Calculated properties

Calculations on CNNb<sub>3</sub> in #160 with PET-OMat-S (machine-learned potential) yield a unit cell volume (hexagonal axes, 15 atoms) of 194.9 Å³.
Calculations on LiNbO3-type FeGaO<sub>3</sub> with MACE-MPA-0 (machine-learned potential) (remark: not the ground state) yield a volume of the conventional unit cell (hexagonal axes) of 311.4 Å³ and a number of formula units Z of 6.
With r2SCAN meta-GGA, we obtain for H<sub>6</sub>LiRuZr in #216 a cell volume V (36 atoms) of 285.5 Å³ and a volume per atom of 7.930 Å³.
With r2SCAN meta-GGA, we obtain for AcS<sub>3</sub>SeY<sub>2</sub> in #63 a cell volume V (28 atoms) of 714.3 Å³.
Calculations on Cs6RbKAu4P4 in Cm with PET-MAD-S 1.6 (machine-learned potential) yield a unit-cell volume of 1084 Å³, a number of formula units Z of 2 and a volume per atom of 33.86 Å³.
With r2SCAN meta-GGA, we obtain for Mg<sub>3</sub>N<sub>3</sub>Y in #166 a conventional cell volume (hexagonal axes, 42 atoms) of 551.5 Å³.
With r2SCAN meta-GGA, we obtain for Ac<sub>3</sub>Al<sub>2</sub>O<sub>9</sub>Rh in #164 a unit cell volume (15 atoms) of 178.8 Å³.
With r2SCAN+rVV10, we obtain for AuGaS<sub>4</sub>Ti in #12 a cell volume V of 600.6 Å³ and a number of atoms in the cell of 28.
With PET-MAD-S 1.6 (machine-learned potential), we obtain for Ag<sub>2</sub>AsNaPSc in #150 a unit-cell volume of 341.7 Å³ and a number of formula units Z of 3.
With MACE-MPA-0 (machine-learned potential), we obtain for SrInGe in Pnma a volume of the conventional unit cell of 333.8 Å³, a number of formula units Z of 4 and a volume per atom of 27.82 Å³.
With MACE-MPA-0 (machine-learned potential), we obtain for O<sub>3</sub>SbTi in #160 a cell volume (hexagonal axes) of 207.8 Å³, a number of atoms in the cell of 15 and a volume per atom of 13.85 Å³.
With DFT (PBEsol), we obtain for HNa<sub>5</sub>Sb<sub>2</sub> in #38 a unit cell volume of 453.6 Å³, a number of formula units Z of 2 and a volume per atom of 28.35 Å³.
With GFN1-xTB (tight binding), we obtain for WSe2 in R-3m a volume of the unit cell (hexagonal axes, Z = 3) of 160.7 Å³.
With DFT-LDA, we obtain for orthorhombic tridymite (O<sub>2</sub>Si) in #20 a conventional cell volume (24 atoms) of 350.9 Å³ and a volume per atom of 14.62 Å³.
With r2SCAN-L, we obtain for marcasite FeTe<sub>2</sub> a conventional cell volume of 128.6 Å³ and a number of atoms in the cell of 6.
Calculations on MnPaSi in #62 with r2SCAN meta-GGA yield a cell volume of 216.2 Å³, a number of atoms in the cell of 12 and a volume per atom of 18.02 Å³.